HSE06 gives an Al_Ga center in Cu2Ga2NiPdZr2 (P-4m2, no. 115) (1 in 8) a density of states within about 0.4 eV of the Fermi energy of 0.291 states/eV per atom.
r2SCAN+rVV10 gives Pb3SnTe4 (Pmn2_1, no. 31) a me* along b of 0.35 m0, an electron effective mass along a of 0.44 m0 and an effective mass of electrons along the crystallographic c axis of 3.5 m0.
HSE06 predicts that YTaAs (I4/mmm) (+2.25% biaxial strain in the (001) plane) has a computed band gap of 0.00 eV.
r2SCAN+rVV10 predicts that AgGaMgSe3 (Cm, no. 8) has a nearest-neighbour Ga–Se distance of 2.35 Å, a nearest-neighbour Mg–Se distance of 2.53 Å and a nearest-neighbour Ag–Se distance of 2.63 Å.
r2SCAN+rVV10 predicts that B2Ca2FeRu (P-4m2, no. 115) has a bulk modulus B0 of 45 GPa.
PBEsol gives AlIn3P4 (I-42m, no. 121) (on the lattice of In3AlAs4) (remark: without LO-TO splitting) a top zone-centre optical mode of 350 cm⁻¹.
r2SCAN shifted to the HSE06 gap predicts that CeLi2S4Sb (Imma, no. 74) has a computed absorption onset relative to the band gap of 0.53 eV, a direct optical absorption onset E_onset at 10 μm⁻¹ of 4.15 eV, a 589 nm absorption coefficient due to k-conserving transitions of 0.00 per μm and an ideal PCE at 0.5 μm absorber thickness (direct transitions only) of 6.2 %.
r²SCAN predicts that Ba2CrMn2O2P2 (I4/mmm, no. 139) has a maximum local magnetic moment of 3.74 Bohr magnetons, a μ0M of 0.00 T and a min(E_non-FM) − EFM of -440 meV per magnetic atom.
r²SCAN gives PdCu2Ag (P4/mmm) an unscreened plasma energy of the conduction electrons of 6.98 eV, a minimum unscreened plasma energy over polarizations of 6.71 eV, a −ε1/ε2 at 633 nm of 0.64, a solar absorptance αs (opaque) of 31 %, a daylight transmittance of a 10 nm film of 31 % and a spectral extent of optical hyperbolicity of 0.00 eV.
r²SCAN predicts that Ag2AuCa (P2_1/c, no. 14) has a (ρλ)_max (worst transport axis) of 27.5 ×10⁻¹⁶ Ω m².
r2SCAN and r2SCAN+rVV10 predicts that BiInSe3 (Cmc2_1, no. 36) has a static dielectric constant κ of 24.4.
HSE06 predicts that KTcPO5 (C2) has a computed minimum direct energy gap of 2.84 eV, a calculated density of 3.91 g/cc and an energy relative to competing phases of 80 meV per atom.
r2SCAN+rVV10 gives Ba2PtS3 (Immm, no. 71) a Fermi-level spin polarization of -28 %.
LDA gives SeSn2TaTe7V (Pm, no. 6) (at 4 GPa) a density of states within about 0.4 eV of the Fermi energy of 0.509 states/eV per atom.
r²SCAN predicts that Au6Ca (C2/c, no. 15) has an electron occupation of the 5d subshell per gold atom of 9.8 and an Au 5d-band center vs. EF (occupied states) of -4.35 eV.
r²SCAN predicts that Ga2In6O8Pd (Fm-3m, no. 225) has a distance to the convex hull of 0.0 meV per atom, an energy of cohesion of 4.39 eV atom⁻¹ and a calculated density of 7.04 g/cc.
LDA predicts that a neutral As vacancy in Ti6ZnAs2 (P31m) (54-atom cell, from the pure elements) (remark: doubtful: it includes the strain energy of another functional's geometry) has a formation energy of 4.73 eV.
r2SCAN+rVV10 predicts that CaSe2Sr (P4/nmm, no. 129) has an effective hole mass parallel to the ab plane of 0.76 m0 and a hole effective mass along [001] of 0.92 m0.
r²SCAN predicts that CaPtAl (Pbcm) has a lattice parameter a of 5.859 Å, a unit-cell parameter b of 7.519 Å, a c-axis lattice parameter of 5.663 Å, a calculated density of 6.979 g/cc, an average nearest-neighbor distance of 2.682 Å and a minimum nearest-neighbour distance of 2.526 Å.
r²SCAN predicts that BBe2CuS4 (I-4, no. 82) has an electronic part of the relative permittivity at the r²SCAN level of 6.16.
r²SCAN gives AlF6InLi2 (Imm2, no. 44) an average partial charge on lithium by Bader partitioning of 0.91 e, an average partial charge on indium by Bader partitioning of 0.94 e, an average partial charge on aluminum by Bader partitioning of 2.64 e and an average partial charge on fluorine by Bader partitioning of -0.90 e.
r2SCAN with HSE06 band edges predicts that Cl on O's site in Ca4NiO6 (R-3c) (remark: further charges may be stable) has a PL FWHM (300 K, hole capture, initial charge 0) of 0.52 eV.
r²SCAN gives LiS3SeSn2 (R-3m, no. 166) a ΔHf of -0.67 eV atom⁻¹.
r2SCAN+rVV10 gives Hg2SSn (P2_1/m, no. 11) a S 3p-band center vs. EF (occupied states) of -3.67 eV.